{"formula": "TiZnIn2", "sg": "#123", "case": "lithium replacing zinc (LiZn), on 1 of 8 sublattice sites", "xc": "GAM", "remark": "doubtful: it includes the strain energy of another functional's geometry", "substitution energy [eV]": 0.04}
{"formula": "hafnia (HfO2)", "sg": "#29", "case": "nickel in an interstitial position (Ni_i)", "xc": "r2SCAN with HSE06 band edges", "remark": "further charges may be stable", "unpaired electrons (charge +4)": 0.00, "unpaired electrons (charge +3)": 1, "unpaired electrons (charge +2)": 2, "unpaired electrons (charge +1)": 1, "unpaired electrons (charge 0)": 0.00, "unpaired electrons (charge -2)": 0.00}
{"formula": "RhIrTaO6", "sg": "#102", "xc": "r²SCAN", "field gradient Vzz (Rh) [×10²¹ V/m²]": -3.26, "field gradient Vzz (Ta) [×10²¹ V/m²]": 6.42, "quadrupole coupling size (Ta) [MHz]": 492, "highest NQR line (Ta) [MHz]": 105}
{"formula": "NiRhGe2", "sg": "#31", "xc": "r²SCAN", "reflectance (450 nm) [%]": 51, "reflectance (550 nm) [%]": 52, "reflectance (633 nm) [%]": 54, "reflectance (650 nm) [%]": 54}
{"formula": "cubic SrMg(111) grown on trigonal TiS2(0001)", "xc": "r2SCAN+rVV10", "shortest distance across [Å]": 2.49, "interface dipole [eV]": -2.92}
{"formula": "CsRb2AlSb2", "sg": "#72", "xc": "r2SCAN+rVV10 shifted to the HSE06 gap", "refractive index at 589 nm (along a)": 2.78, "refractive index at 589 nm (along b)": 2.69, "refractive index at 589 nm (along c)": 3.25}
{"formula": "ordered Ga0.2Al0.8Sb", "sg": "#44", "xc": "Boltzmann equation in the hybrid HSE06", "share of the lattice thermal conductivity that is tunnelling between modes at 300 K by the Boltzmann equation in HSE06 [%]": 0.46, "ratio of the best direction's lattice thermal conductivity to the worst's at 300 K by the Boltzmann equation in HSE06": 1.32, "lattice thermal conductivity in its worst direction at 300 K by the Boltzmann equation in HSE06 [W/(m K)]": 33.96, "mean width of the phonons, as a share of their frequency, at 300 K by the Boltzmann equation in HSE06 [%]": 0.29, "mean lattice thermal conductivity at 300 K by the Boltzmann equation in HSE06 [W/(m K)]": 39.33, "mean lattice thermal conductivity in HSE06 at 300 K in grains of 20 nm [W/(m K)]": 3.98}
{"formula": "Co3NiPt12", "sg": "#123", "xc": "r²SCAN", "magnetisation [T]": 0.55, "spin polarisation at Fermi level [%]": -15}
{"formula": "Na3Ca2PaS6", "sg": "#12", "xc": "r2SCAN shifted to the HSE06 gap", "refractive index at 589 nm (perpendicular to the ab plane)": 2.18, "refractive index at 589 nm (along b)": 2.25, "refractive index at 589 nm (along a)": 2.26}
{"formula": "Ag2Cr3TaS8", "sg": "R-3m", "case": "spins parallel", "xc": "GGA-PBEsol", "largest spin moment on one atom [μB]": 2.806, "density of states within about 0.4 eV of the Fermi level [states/eV per atom]": 0.278, "spin polarisation near the Fermi level [%]": 46.18}
{"formula": "Rh2WO6", "sg": "#136", "xc": "r2SCAN+SOC", "remark": "The undoped crystal's own electrons and holes change the coefficient by 10 μV/K or more up to 10²⁰ per cm³ at 300 K, up to 10²¹ at 600 K and up to 10²¹ at 900 K, and the second set's often at heavier doping and lower temperature too. Those values, of which some even have their sign reversed, hang on the gap, and on giving electrons and holes the same relaxation time. r2SCAN usually makes a gap too narrow. HSE06 gives these bands a gap of 1.21 eV", "undoped Seebeck coefficient (a, 300 K) [μV/K]": -54, "undoped Seebeck coefficient (a, 600 K) [μV/K]": -61, "undoped Seebeck coefficient (a, 900 K) [μV/K]": -100, "undoped Seebeck coefficient (c, 300 K) [μV/K]": 36, "undoped Seebeck coefficient (c, 900 K) [μV/K]": -6}
{"formula": "half-Heusler ZrPdPb", "xc": "r²SCAN", "mean electron mass [electron masses]": 0.56}
{"formula": "half-Heusler ScNiBi", "case": "T = 600 K", "xc": "r²SCAN", "lattice thermal conductivity [W/(m K)]": 5.2, "isotopically pure lattice thermal conductivity [W/(m K)]": 5.3, "lattice thermal conductivity in 100 nm grains [W/(m K)]": 3.7, "lattice thermal diffusivity [mm²/s]": 2.6, "isochoric heat capacity [MJ/(m³ K)]": 2.05, "heat capacity weighted anharmonic linewidth percent of frequency": 1.2}
{"formula": "Ta5Si3N", "sg": "P63/mcm", "case": "temperature: 800, phases: crystal", "xc": "r²SCAN", "volume of the crystal at 800 K, by ab initio dynamics [Å³ per atom]": 14.56}
{"formula": "Hf3Pt4Bi2Sb2", "sg": "I-42m", "xc": "r²SCAN", "field gradient Vzz (Bi) [×10²¹ V/m²]": 11.2, "field gradient's asymmetry (Bi)": 0.10, "quadrupole coupling size (Bi) [MHz]": 115, "highest NQR line (Bi) [MHz]": 19.1, "field gradient Vzz (Sb) [×10²¹ V/m²]": -10.5, "field gradient's asymmetry (Sb)": 0.05}
{"formula": "SnP2S6", "sg": "#146", "case": "(0001) surface", "xc": "r2SCAN+rVV10", "surface energy [J/m²]": 0.13}
{"formula": "K2FeNpO6", "sg": "Fm-3m", "xc": "r2SCAN+U", "energy above hull [meV/atom]": 44, "density [g/cm³]": 5.83, "formation energy with spin-orbit coupling [eV/atom]": -2.387}
{"formula": "MnRhAsO", "sg": "#59", "case": "uudd state", "xc": "GGA-PBEsol", "net moment [μB per atom]": 0.00}
{"formula": "Cs2Ho2HfS6", "sg": "#12", "xc": "r2SCAN+rVV10", "hole mass (along b) [m_e]": 0.56, "hole mass (along a) [m_e]": 0.58, "hole mass (normal to the ab plane) [m_e]": 33}
{"formula": "MgGa2Te4", "sg": "I-4", "xc": "r2SCAN+rVV10", "bulk modulus [GPa]": 32}
{"formula": "CGeSi3", "sg": "#160", "xc": "r²SCAN", "lowest optical phonon at the zone centre (negative if imaginary) [cm⁻¹]": 66.25}
{"formula": "YAuP2", "sg": "#119", "xc": "GGA-PBEsol", "volume [Å³ per atom]": 19.3}
{"formula": "copper(II) metaarsenite (CuAs2O4)", "sg": "#135", "xc": "r²SCAN", "field gradient Vzz (Cu) [×10²¹ V/m²]": -12.8, "field gradient's asymmetry (Cu)": 0.11, "quadrupole coupling size (Cu) [MHz]": 68.0, "highest NQR line (Cu) [MHz]": 34.1, "field gradient Vzz (As) [×10²¹ V/m²]": -26.6, "field gradient's asymmetry (As)": 0.01}
{"formula": "TaTiSe4", "sg": "#10", "xc": "MS1", "calculated band gap [eV]": 0.00}